Task: estimate the MACE-MPA-0 (machine-learned potential) result for In3Sb2 in P-3m1, No. 164.
Answer: unit cell volume (Z = 1) 160.7 Å³

Q: What does r2SCAN+U give for molybdic oxide (MoO3) in P63, No. 173?
A: The conventional cell volume is 359.0 Å³ and the number of formula units Z is 6.

Task: estimate the DFT (r2SCAN) result for ZrSiC2 in P3m1.
Answer: unit-cell volume 213.1 Å³, number of atoms in the cell 16 and volume per atom 13.32 Å³

Q: What does PBEsol+D3 give for AuGeAs in R3m, No. 160?
A: The cell volume (hexagonal axes, Z = 3) is 207.6 Å³ and the volume per atom is 23.07 Å³.

Q: What does DFT (r2SCAN) give for BaSrAgIn in Amm2, No. 38?
A: The unit cell volume (Z = 2) is 295.0 Å³.

Task: estimate the DFT (r2SCAN) result for LiY4Se5 in I4/m, No. 87.
Answer: volume of the conventional unit cell 468.8 Å³ and number of formula units Z 2

Task: estimate the DFT (r2SCAN) result for Zr3O4Te2 in I4/mmm, No. 139.
Answer: cell volume V 313.0 Å³, number of atoms in the cell 18 and volume per atom 17.39 Å³

Q: What does DFT (r2SCAN) give for In3Ga2Te5 in I4/mmm, No. 139?
A: The unit-cell volume is 568.3 Å³ and the number of formula units Z is 2.

Q: What does SevenNet-0 (machine-learned potential) give for TiNbRh5Cu2Al5 in P4mm, No. 99?
A: The volume of the unit cell (Z = 1) is 195.7 Å³.

Task: estimate the DFT-LDA result for Nb6SnIr in Pm-3.
Answer: unit-cell volume 136.2 Å³, number of formula units Z 1 and volume per atom 17.03 Å³

Q: What does optB88-vdW give for ScRhAu2 in P4/mmm?
A: The unit-cell volume is 67.42 Å³ and the number of formula units Z is 1.

Task: estimate the DFT (PBEsol) result for Co6Si3Ge in Cm.
Answer: volume of the conventional unit cell 230.6 Å³ and number of atoms in the cell 20